{"formula": "TaV2C2", "sg": "R-3m, No. 166", "xc": "MACE-MPA-0 (machine-learned potential)", "atomic volume [Å³ per atom]": 11.0}
{"formula": "LiP4N7", "sg": "C2/c, No. 15", "xc": "HSE06", "computed direct band gap [eV]": 5.23, "computed Eg (with SOC) [eV]": 5.22}